Computed values

1. GdGa4 [Imma]: r2SCAN average energy of a set of vacancies 0.58 eV
2. BaCa$_{2}$As$_{2}$ [P$\bar{3}$m1, #164]: r2SCAN with spin–orbit coupling intrinsic σ/τ at 900 K 0.00045 ×10¹⁸ per Ω m s
3. Mg5RhPt6 [Immm]: r2SCAN 11 component of the elastic stiffness tensor in Voigt notation 230 GPa, 12 component of the elastic stiffness tensor in Voigt notation 127 GPa, 13 component of the elastic stiffness tensor in Voigt notation 123 GPa, 22 component of the elastic stiffness tensor in Voigt notation 199 GPa, 23 component of the elastic stiffness tensor in Voigt notation 129 GPa, 33 component of the elastic stiffness tensor in Voigt notation 220 GPa
4. BaCa3Pt [I4mm]: r2SCAN+rVV10 Ca–Pt nearest-neighbor distance 2.77 Å, Ba–Pt nearest-neighbor distance 3.03 Å
5. In$_{2}$GeO [I$\bar{4}$2d, #122]: HSE06 lowest optical phonon frequency at Γ (imaginary shown as negative) 51.88 cm-1
6. BaCuSF [P4/nmm], F vacancy: r2SCAN with HSE06 band edges zero-phonon line for hole capture in charge state 0 1.96 eV, relaxation energy E$_{rel}$ (hole capture, initial charge 0) 0.63 eV, mean phonon energy E$_{ph}$ for capture of a hole by the 0 charge state 22 meV, lower bound to the Huang-Rhys S factor for hole capture at a centre in charge state 0 29.0, classical hole capture barrier from the configuration coordinate diagram (initial charge 0) 0.71 eV, E$_{em}$ (radiative h⁺ capture, initial charge 0) 1.34 eV
7. tetradymite-type Hf$_{2}$PTe$_{2}$ [R$\bar{3}$m, #166]: r2SCAN+rVV10 atomic volume 24.7 Å³ per atom
8. Zn$_{3}$Al$_{4}$ [C2/m, #12]: r2SCAN CIELAB lightness L* 95, a* value 0.00, b* 0.00, C* value in CIELAB color space 0.00